Simulation summary

[PET-MAD-S 1.6 (machine-learned potential)] GaAl6N3As4 [R3m]: lowest Γ-point phonon frequency excluding acoustic modes (imaginary reported as negative) = 46.23 cm-1
[DFT-LDA] SrMgAgBi [F-43m, cubic]: lowest Γ-point phonon frequency excluding acoustic modes (imaginary reported as negative) = 59.06 cm-1
[PET-OMat-S (machine-learned potential)] SnGeSe4 [P-42c, tetragonal]: lowest Γ-point phonon frequency excluding acoustic modes (imaginary reported as negative) = 44.53 cm-1, directionally averaged lattice thermal conductivity κL at 300 K = 1.004 W m⁻¹ K⁻¹, lattice thermal conductivity perpendicular to the c axis at 300 K = 0.979 W m⁻¹ K⁻¹, κL along the c axis at 300 K = 1.055 W m⁻¹ K⁻¹, average κL at 300 K (isotopically pure) = 1.019 W m⁻¹ K⁻¹
[r²SCAN] KHS [P21/m], -2.4% biaxial strain in the (001) plane: lowest Γ-point phonon frequency excluding acoustic modes (imaginary reported as negative) = 55.55 cm-1, average ε∞ = 2.761, directionally averaged long-wavelength refractive index = 1.662
[GGA-PBEsol] CaCd2ZnTe4 [R3m, rhombohedral]: lowest Γ-point phonon frequency excluding acoustic modes (imaginary reported as negative) = 10.86 cm-1
[rVV10] L12 CrNi3 [Pm-3m, cubic]: lowest Γ-point phonon frequency excluding acoustic modes (imaginary reported as negative) = 207.7 cm-1
[HSE] CaFe2O4-type SrIn2O4: lowest Γ-point phonon frequency excluding acoustic modes (imaginary reported as negative) = 69.27 cm-1
[DFT-LDA] W2IrPt [P4/mmm, tetragonal]: lowest Γ-point phonon frequency excluding acoustic modes (imaginary reported as negative) = 97.72 cm-1
[PET-MAD-S 1.6+D3(BJ) (machine-learned potential)] HfSn2O6 [P-31m, trigonal], under uniaxial strain of -1.2% in the [0001] direction: lowest Γ-point phonon frequency excluding acoustic modes (imaginary reported as negative) = 99.08 cm-1
[r²SCAN] NaCaAt3 [P63/mmc]: lowest Γ-point phonon frequency excluding acoustic modes (imaginary reported as negative) = -78.11 cm-1, average ε∞ = 3.572, directionally averaged long-wavelength refractive index = 1.890, linear birefringence (e-ray index minus o-ray index) = -0.010
[GGA-PBEsol] tetragonal scheelite BiVO4, under uniaxial strain of +1% in the [001] direction: lowest Γ-point phonon frequency excluding acoustic modes (imaginary reported as negative) = 67.36 cm-1, average ε∞ = 7.152, directionally averaged long-wavelength refractive index = 2.674, linear birefringence (e-ray index minus o-ray index) = -0.225 [experimental value: unstrained BiVO4 (phase not stated): refractive index 2.45 (at 670 nm, mean index)]
[PET-OMAD-S+D3(BJ) (machine-learned potential)] LiTiRhPb [F-43m, cubic]: lowest Γ-point phonon frequency excluding acoustic modes (imaginary reported as negative) = 177.2 cm-1
[GFN1-xTB (tight binding)] Al4P3As [R3m, rhombohedral]: lowest Γ-point phonon frequency excluding acoustic modes (imaginary reported as negative) = 55.46 cm-1
[GGA-PBEsol] WC-type TaC [P-6m2, hexagonal]: lowest Γ-point phonon frequency excluding acoustic modes (imaginary reported as negative) = 506.6 cm-1
[SevenNet-l3i5 (machine-learned potential)] CsCl-type TiRu, -4.5% [111] uniaxial strain, lateral dimensions fixed: lowest Γ-point phonon frequency excluding acoustic modes (imaginary reported as negative) = 168.7 cm-1
[HSE] InGa2AlSb2As2 [Cm, monoclinic], under uniaxial strain of -1% in the [001] direction: lowest Γ-point phonon frequency excluding acoustic modes (imaginary reported as negative) = 50.14 cm-1
[MACE-MPA-0 (machine-learned potential)] Mg3RhGa2 [Immm, orthorhombic], under uniaxial strain of +1% in the [100] direction (remark: doubtful: it relaxed to a cell whose proportions differ from the given one's by over 8%): lowest Γ-point phonon frequency excluding acoustic modes (imaginary reported as negative) = 68.69 cm-1
[r²SCAN] SrO3 [Aea2, orthorhombic], 10 GPa: lowest Γ-point phonon frequency excluding acoustic modes (imaginary reported as negative) = 47.37 cm-1, average ε∞ = 3.029, directionally averaged long-wavelength refractive index = 1.740
[r²SCAN] Ag2SiSe3 [P21/c, monoclinic], -3.6% [010] uniaxial strain, lateral dimensions fixed: lowest Γ-point phonon frequency excluding acoustic modes (imaginary reported as negative) = 21.51 cm-1
[r²SCAN] V3Mo2 [R-3m, rhombohedral], -2.25% [0001] uniaxial strain, lateral dimensions fixed: lowest Γ-point phonon frequency excluding acoustic modes (imaginary reported as negative) = 214.3 cm-1
[rVV10] SO3 [P21/c, monoclinic]: lowest Γ-point phonon frequency excluding acoustic modes (imaginary reported as negative) = 47.19 cm-1
[AM05] KHI2 [R-3m, rhombohedral]: lowest Γ-point phonon frequency excluding acoustic modes (imaginary reported as negative) = 35.21 cm-1
[HSE] hexagonal MnCoGe [P63/mmc, hexagonal], +2.4% (10-10) biaxial strain: lowest Γ-point phonon frequency excluding acoustic modes (imaginary reported as negative) = -46.74 cm-1
[r²SCAN] Li2ThBr2I4 [C2/m]: lowest Γ-point phonon frequency excluding acoustic modes (imaginary reported as negative) = 16.28 cm-1, average ε∞ = 3.232, directionally averaged long-wavelength refractive index = 1.798